{"compound": "monoclinic Cu2HgGeTeSe3", "space_group": "Cm", "method": "HSE06", "calculated least direct gap [eV]": 0.46, "calculated band gap with spin-orbit coupling [eV]": 0.34, "calculated least direct gap with spin-orbit coupling [eV]": 0.34}
{"compound": "monoclinic Eu2Cu(SO4)2(OH)4", "space_group": "P21/c", "method": "HSE06", "calculated least direct gap [eV]": 1.46}
{"compound": "monoclinic Tl3Mn2PaS6", "space_group": "C2/m", "method": "HSE06", "calculated least direct gap [eV]": 1.89, "calculated band gap with spin-orbit coupling [eV]": 1.75}
{"compound": "Tl4US4", "space_group": "C2/m", "method": "r2SCAN+rVV10", "calculated least direct gap [eV]": 0.76}
{"compound": "monoclinic lanthanum vanadate", "space_group": "P21/c", "method": "HSE06", "calculated least direct gap [eV]": 5.25}
{"compound": "K2CeCu2S4", "space_group": "C2/m", "method": "HSE06", "calculated least direct gap [eV]": 1.67, "density [g/cm³]": 3.86, "energy above competing phases [meV/atom]": 30}
{"compound": "orthorhombic In4SnTe7", "space_group": "Pmn21", "method": "HSE06", "calculated least direct gap [eV]": 1.53}
{"compound": "monoclinic TlIn2WF8", "space_group": "C2/m", "method": "HSE06", "calculated least direct gap [eV]": 1.01}